Computed values

HSE run on Mg3Hf2TaN6 [C2/m] (remark: doubtful: it includes the strain energy of another functional's geometry) finished: enthalpy of formation = -1.38 eV per atom
r2SCAN+rVV10 run on RbSbTe2 [No. 166] finished: electron effective mass in the ab plane = 0.13 mₑ, m_e*[001] = 1.1 mₑ
r2SCAN with HSE06 band edges run on La3AlO6 [No. 36], F(O), 8b (0.16, 0.01, 0.27) (remark: further charges may be stable) finished: unpaired electron count at charge +1 = 0.00, unpaired electron count at charge 0 = 1
r2SCAN+rVV10 run on RbPbBr3 [No. 62] finished: m_h* (∥ b) = 1.4 mₑ, hole effective mass along the c axis = 2.1 mₑ, a-axis hole mass m_h,a = 2.5 mₑ
HSE run on Ca3Al3NbSi2O14 [No. 150], Li(Ca) finished: (0/-) level relative to the valence band maximum = 1.05 eV, (0/-) level's depth below the conduction band minimum = 4.55 eV
r2SCAN with HSE06 band edges run on A-type Dy2O3, Dy(i), optimal growth conditions for forming the defect finished: charge-state +3 formation energy (E_F at the VB maximum) = -7.16 eV, charge-state +2 formation energy (E_F at the VB maximum) = -3.00 eV, charge-state +1 formation energy (E_F at the VB maximum) = 1.48 eV, charge-state 0 formation energy (E_F at the VB maximum) = 6.47 eV, charge-state -1 formation energy (E_F at the VB maximum) = 11.95 eV
r²SCAN run on HfTiRh4Zn2 [P4/mmm] finished: σ_abs/V for a small spherical nanoparticle in water at λ = 400–700 nm = 12 μm²/μm³, σ_abs/V for a small spherical nanoparticle in water at λ = 700–1350 nm = 4.5 μm²/μm³
r²SCAN run on RbCr5S8 [No. 12] finished: shortest Cr–S distance = 2.36 angstrom, shortest Rb–S distance = 3.41 angstrom
HSE run on zinc-blende CdS [F-43m] finished: calculated minimum direct band gap = 1.906 eV [experiment: band gap 2.5 eV (β, zincblende)]
SOGGA run on HfSnS2Te2 [No. 10], 2D form, 1-layer-thick film (remark: doubtful: it includes the strain energy of another functional's geometry) finished: enthalpy of formation = -0.61 eV per atom
GGA-PBEsol run on SnZnSSe [No. 160] (remark: doubtful: the cell is unstable against strain in DFT) finished: elastic modulus C11 = 54.50 GPa, elastic modulus C12 = 35.00 GPa, elastic modulus C13 = 22.24 GPa, elastic modulus C33 = 48.66 GPa, elastic modulus C44 = -25.28 GPa
a dielectric-dependent hybrid+SOC run on KTaO3/LaScO3 heterojunction (substrate: LaScO3(001)) (remark: this method failed a lab check: barrier for electrons) finished: CBM of LaScO3 relative to KTaO3 = 2.46 eV
Boltzmann equation in r2SCAN+rVV10 run on Sr4SiBi4 [No. 218], temperature: 300 finished: lattice thermal conductivity (κ_xx + κ_yy + κ_zz)/3 at 300 K (r2SCAN, BTE) = 1.11 W m-1 K-1, r2SCAN BTE phonon thermal conductivity κ_ph in the direction of poorest heat conduction at 300 K = 1.11 W m-1 K-1, anisotropy factor κ_lat(max)/κ_lat(min) at T = 300 K from the BTE with the r2SCAN meta-GGA = 1.00, mean fractional phonon linewidth ⟨Γ/ω⟩ at T = 300 K from vdW-corrected r²SCAN = 1.6 %
r²SCAN run on InAl3O6 [Pna21] finished: magnetization M = 0.00 μB/atom
r²SCAN run on CaAgP [No. 189] finished: σ_abs/V for a small spherical nanoparticle in water at λ = 400–700 nm = 6.1 μm²/μm³, σ_abs/V for a small spherical nanoparticle in water at λ = 700–1350 nm = 1.1 μm²/μm³
r2SCAN+rVV10 run on Sr2InBi2 [No. 36] finished: average Bader volume per Sr atom = 22.4 Å3, average Bader volume per In atom = 30.3 Å3, average Bader volume per Bi atom = 51.0 Å3
r²SCAN run on Hf2Fe3Si4 [Cmce] finished: shortest Fe–Si distance = 2.29 angstrom, shortest Hf–Si distance = 2.73 angstrom
r2SCAN+U+rVV10 run on Tl2MnAcCl8 [No. 2] finished: magnetization M = 0.00 μB/atom
PET-OMAD-S (machine-learned potential) run on Zn5SSe3Te [R3m] finished: lowest optical phonon frequency at Γ (imaginary shown as negative) = -34.22 cm-1
r²SCAN run on Ir4Zn2InSn [No. 123] finished: bare intraband plasma frequency ħω_p = 5.19 eV, first (lowest) plasmon energy = 18.32 eV, solar absorptance of an opaque sample = 45 %, visible light transmittance of a 10 nm film = 25 %, width of the energy range where the principal components of Re ε differ in sign = 0.00 eV, mean interband ε″ (800–2500 nm) = 21
HSE run on RbFeTc2O8 [No. 164] finished: calculated E_g (one spin channel) = 4.21 eV
r²SCAN run on Ca3V2O8 [C2/m] finished: depth of the electron polaron state below the conduction band minimum = 2.01 eV, electron self-trapping energy = 0.84 eV, electron self-trapping energy at a metal or metalloid site = 0.84 eV
GGA-PBEsol run on Al3Ga2PAs4 [Imm2], at 0.5 GPa (remark: without LO-TO splitting) finished: highest optical phonon frequency at Γ = 418 cm-1
HSE run on La2MoO6 [I41/acd], Mo 3d5/2 core level finished: electron binding energy with the valence band edge E_v taken as zero = 229.18 eV